Computed values

Calculations on LaScCu2 (R-3m) with DFT-r2SCAN yield a unit cell volume (hexagonal axes, Z = 3) of 262.1 Å³.
Calculations on Mg5CdS6 (C2/m) with SevenNet-l3i5 (machine-learned potential) yield a unit cell volume (24 atoms) of 442.8 Å³.
Calculations on TaBe2B2 (I4/mmm) with DFT-r2SCAN yield a unit cell volume (10 atoms) of 86.00 Å³.
With r2SCAN+D3(BJ), we obtain for In3GaTe2Se2 (Cm) a unit cell volume (16 atoms) of 510.1 Å³.
Calculations on InNi2Ga (P4/mmm) with DFT-r2SCAN yield a unit cell volume of 54.17 Å³ and a number of formula units Z of 1.
With DFT-PBEsol, we obtain for cadmium cyanamide (R-3m) a unit cell volume (hexagonal axes) of 157.3 Å³, a number of atoms in the cell of 12 and a volume per atom of 13.11 Å³.
With DFT-r2SCAN, we obtain for Ca4In (I4/m) a unit cell volume (10 atoms) of 370.5 Å³.
With DFT-r2SCAN, we obtain for cobalt(II) oxide (P42/mmc) a unit cell volume of 37.63 Å³ and a number of formula units Z of 2.
Calculations on MgZnO2 (C2/m) with rigid-ion Morse (force field) yield a unit cell volume of 148.6 Å³ and a number of atoms in the cell of 16.
Calculations on ZrMoC2 (R-3m) with DFT-r2SCAN yield a unit cell volume (hexagonal axes) of 138.1 Å³, a number of atoms in the cell of 12 and a volume per atom of 11.51 Å³.
Calculations on Nb5Co2 (I4/mmm) with DFT-HSE06 yield a unit cell volume (Z = 2) of 218.5 Å³.
With DFT-PBEsol, we obtain for B1 iron(II) oxide a unit cell volume (Z = 4) of 76.70 Å³.